First-principles data

r2SCAN meta-GGA run on TiAuGa in P6̄m2 finished: net moment = 0.00 μB/formula unit